First-principles data

BaZn2O3 (Immm, no. 71) / DFT (r2SCAN) / vibrational entropy (50 K): 13.2 J/(mol K) / vibrational entropy (100 K): 46.2 J/(mol K) / vibrational entropy (200 K): 109.2 J/(mol K) / vibrational entropy (298 K): 157.8 J/(mol K) / vibrational entropy (600 K): 253.8 J/(mol K) / vibrational entropy (1000 K): 328.2 J/(mol K)
Ca2CoNbO6 (P21/c, no. 14) / r2SCAN+U / vibrational entropy (50 K): 6 J/(mol K) / vibrational entropy (100 K): 33 J/(mol K) / vibrational entropy (200 K): 108 J/(mol K) / vibrational entropy (298 K): 176 J/(mol K) / vibrational entropy (600 K): 325 J/(mol K) / vibrational entropy (1000 K): 447 J/(mol K)
C8H4O4Sn (C2) / r2SCAN+rVV10 / vibrational entropy (50 K): 29 J/(mol K) / vibrational entropy (100 K): 76 J/(mol K) / vibrational entropy (200 K): 156 J/(mol K) / vibrational entropy (298 K): 221 J/(mol K) / vibrational entropy (600 K): 388 J/(mol K) / vibrational entropy (1000 K): 552 J/(mol K)
SrHI (P4/nmm, no. 129) / r2SCAN+rVV10 / vibrational entropy (50 K): 18.6 J/(mol K) / vibrational entropy (100 K): 44.1 J/(mol K) / vibrational entropy (200 K): 76.2 J/(mol K) / vibrational entropy (298 K): 97.5 J/(mol K) / vibrational entropy (600 K): 141.0 J/(mol K) / vibrational entropy (1000 K): 177.0 J/(mol K)
PbCN2 (Pnma, no. 62) / r2SCAN+rVV10 / vibrational entropy (50 K): 16.8 J/(mol K) / vibrational entropy (100 K): 40.8 J/(mol K) / vibrational entropy (200 K): 77.6 J/(mol K) / vibrational entropy (298 K): 104.0 J/(mol K) / vibrational entropy (600 K): 158.8 J/(mol K) / vibrational entropy (1000 K): 204.0 J/(mol K)
CsK2Ag3Bi2 (R-3m, no. 166) / r2SCAN+rVV10 / vibrational entropy (50 K): 101.6 J/(mol K) / vibrational entropy (100 K): 209.6 J/(mol K) / vibrational entropy (200 K): 338.4 J/(mol K) / vibrational entropy (298 K): 416.0 J/(mol K) / vibrational entropy (600 K): 554.4 J/(mol K) / vibrational entropy (1000 K): 656.0 J/(mol K)
GdScS3 (Pnma, no. 62) / DFT (r2SCAN) / vibrational entropy (50 K): 15.5 J/(mol K) / vibrational entropy (100 K): 48.0 J/(mol K) / vibrational entropy (200 K): 107.5 J/(mol K) / vibrational entropy (298 K): 151.0 J/(mol K) / vibrational entropy (600 K): 234.0 J/(mol K) / vibrational entropy (1000 K): 297.0 J/(mol K)
MnSn2(BO3)2 (C2/m, no. 12) / r2SCAN+U+rVV10 / vibrational entropy (50 K): 26 J/(mol K) / vibrational entropy (100 K): 70 J/(mol K) / vibrational entropy (200 K): 155 J/(mol K) / vibrational entropy (298 K): 224 J/(mol K) / vibrational entropy (600 K): 375 J/(mol K) / vibrational entropy (1000 K): 503 J/(mol K)
Ca5Ge3 (I4/mcm) / DFT (r2SCAN) / vibrational entropy (50 K): 28.8 J/(mol K) / vibrational entropy (100 K): 100.8 J/(mol K) / vibrational entropy (200 K): 214.4 J/(mol K) / vibrational entropy (298 K): 288.8 J/(mol K) / vibrational entropy (600 K): 424.8 J/(mol K) / vibrational entropy (1000 K): 526.4 J/(mol K)
Ca2Ga2Se2S3 (P-3m1, no. 164) / r2SCAN+rVV10 / vibrational entropy (50 K): 26.1 J/(mol K) / vibrational entropy (100 K): 88.2 J/(mol K) / vibrational entropy (200 K): 199.8 J/(mol K) / vibrational entropy (298 K): 279.0 J/(mol K) / vibrational entropy (600 K): 428.4 J/(mol K) / vibrational entropy (1000 K): 541.8 J/(mol K)
Gd2MoO6 (C2/c, no. 15) / DFT (r2SCAN) / vibrational entropy (50 K): 14.4 J/(mol K) / vibrational entropy (100 K): 53.1 J/(mol K) / vibrational entropy (200 K): 129.6 J/(mol K) / vibrational entropy (298 K): 192.6 J/(mol K) / vibrational entropy (600 K): 328.5 J/(mol K) / vibrational entropy (1000 K): 437.4 J/(mol K)
ZnWF6 (R-3, no. 148) / r2SCAN+U / vibrational entropy (50 K): 23.2 J/(mol K) / vibrational entropy (100 K): 68.8 J/(mol K) / vibrational entropy (200 K): 152.0 J/(mol K) / vibrational entropy (298 K): 216.0 J/(mol K) / vibrational entropy (600 K): 344.0 J/(mol K) / vibrational entropy (1000 K): 443.2 J/(mol K)
orthorhombic YVO3 / r2SCAN+U / vibrational entropy (50 K): 3.5 J/(mol K) / vibrational entropy (100 K): 17.5 J/(mol K) / vibrational entropy (200 K): 54.5 J/(mol K) / vibrational entropy (298 K): 88.5 J/(mol K) / vibrational entropy (600 K): 164.0 J/(mol K) / vibrational entropy (1000 K): 225.0 J/(mol K)
NiSeS (P213) / DFT (r2SCAN) / vibrational entropy (50 K): 5.1 J/(mol K) / vibrational entropy (100 K): 23.7 J/(mol K) / vibrational entropy (200 K): 60.0 J/(mol K) / vibrational entropy (298 K): 86.4 J/(mol K) / vibrational entropy (600 K): 136.2 J/(mol K) / vibrational entropy (1000 K): 173.7 J/(mol K)
Ga2SnTe (I-42d, no. 122) / r2SCAN+rVV10 / vibrational entropy (50 K): 27.6 J/(mol K) / vibrational entropy (100 K): 66.8 J/(mol K) / vibrational entropy (200 K): 124.4 J/(mol K) / vibrational entropy (298 K): 161.6 J/(mol K) / vibrational entropy (600 K): 230.0 J/(mol K) / vibrational entropy (1000 K): 280.4 J/(mol K)
Nb4SiSe8 (R3m) / DFT (r2SCAN) / vibrational entropy (50 K): 38 J/(mol K) / vibrational entropy (100 K): 133 J/(mol K) / vibrational entropy (200 K): 298 J/(mol K) / vibrational entropy (298 K): 413 J/(mol K) / vibrational entropy (600 K): 630 J/(mol K) / vibrational entropy (1000 K): 794 J/(mol K)